Computed values

| compound | space group | functional | result |
|---|---|---|---|
| Zr5C4 | R-3m | GAM | volume of the conventional unit cell (hexagonal axes, Z = 3) 389.3 Å³ |
| AlTa | P4/mmm | rSCAN | unit cell volume (Z = 1) 33.18 Å³; volume per atom 16.59 Å³ |
| ZnCuAgGeTe4 | I-4 | HSE06 hybrid DFT | unit-cell volume 465.9 Å³; number of formula units Z 2 |
| Tl23Hg(P2O7)6 | P1 | r2SCAN meta-GGA | cell volume 2663 Å³; number of formula units Z 2 |
| C10H12N4O5Te | P1 | rVV10 | cell volume V (Z = 1) 307.4 Å³ |
| CoHfSi | F-43m | PET-OMat-S (machine-learned potential) | cell volume V 193.3 Å³; number of atoms in the cell 12 |
| ordered CaCuAs0.5Sb0.5 | Amm2 | r2SCAN meta-GGA | unit cell volume (12 atoms) 259.8 Å³ |
| ScICl4 | C2/c | r2SCAN+rVV10 | unit-cell volume 721.2 Å³; number of formula units Z 4 |
| DyIrSi3 | I4mm | DFT (PBEsol) | unit-cell volume (Z = 2) 167.7 Å³; volume per atom 16.77 Å³ |
| SmCsGeSe4 | P212121 | BLYP | unit cell volume (28 atoms) 1012 Å³ |
| c-boron nitride | - | r2SCAN+rVV10 | unit cell volume 47.07 Å³; number of atoms in the cell 8 |
| RbCmS4 | P4/nbm | r2SCAN+rVV10 | cell volume V 295.4 Å³; number of atoms in the cell 12 |
| CrCuTe2 | R3m | r2SCAN meta-GGA | unit cell volume (hexagonal axes, Z = 3) 286.3 Å³; volume per atom 23.86 Å³ |
| chalcopyrite CGSe | I-42d | HSE06+D3 | cell volume V 338.9 Å³; number of formula units Z 4 |
| In4GaSbAs4 | I4mm | DFT (PBE) | unit cell volume 494.7 Å³; number of atoms in the cell 20; volume per atom 24.73 Å³ |
| RhSr3Si | P4/nmm | r2SCAN meta-GGA | unit-cell volume (10 atoms) 365.6 Å³; volume per atom 36.56 Å³ |
| fluorite uranous oxide | - | PET-OMat (a learned potential that was trained on PBE), at its own relaxed structure and not DFT's | volume of the conventional unit cell 159.2 Å³; number of formula units Z 4 |
| AlInPSb | Pmm2 | DFT (PBEsol) | unit cell volume 214.5 Å³; number of formula units Z 2 |
| TaSi4C5 | R3m | PET-MAD-S 1.6 (machine-learned potential) | cell volume V (hexagonal axes, Z = 3) 332.9 Å³; volume per atom 11.10 Å³ |
| CdSnSeTe | R3m | PET-MAD-S 1.6 (machine-learned potential) | cell volume V (hexagonal axes, 12 atoms) 334.2 Å³ |
| AcY2SeS3 | Cmcm | r2SCAN meta-GGA | volume of the conventional unit cell 714.3 Å³; number of atoms in the cell 28 |
| BaGeP | P-6m2 | r2SCAN meta-GGA | cell volume 81.39 Å³; number of formula units Z 1 |
| NiCaC2 | Amm2 | r2SCAN meta-GGA | volume of the conventional unit cell 100.1 Å³; number of atoms in the cell 8 |
| D022 VAl3 | I4/mmm | vdW-DF-cx | volume of the conventional unit cell (Z = 2) 116.9 Å³ |
| PbO | R3 | r2SCAN meta-GGA | volume of the unit cell (hexagonal axes) 498.0 Å³; number of atoms in the cell 24; volume per atom 20.75 Å³ |
| C12H22Se2Si2 | P-1 | r2SCAN+rVV10 | unit cell volume (38 atoms) 400.9 Å³; volume per atom 10.55 Å³ |
| Y3Sc2BN6 | P3m1 | r2SCAN meta-GGA | volume of the conventional unit cell 144.5 Å³; number of formula units Z 1 |
| Mn2Ni2Ir2O9 | P-3c1 | PBE+U | unit cell volume (Z = 2) 325.8 Å³ |
| La2Se2Po | C2/m | PET-MAD-S 1.6+D3(BJ) (machine-learned potential) | volume of the unit cell (10 atoms) 326.1 Å³; volume per atom 32.61 Å³ |
| GaNb2AlSb2 | P-4m2 | HSE06 hybrid DFT | unit cell volume 114.9 Å³; number of formula units Z 1; volume per atom 19.15 Å³ |
| Pd4SrB | P6/mmm | r2SCAN meta-GGA | unit cell volume (Z = 2) 199.8 Å³ |
| AlTiAs | Fdd2 | DFT (PBE) | conventional cell volume 383.8 Å³; number of atoms in the cell 24 |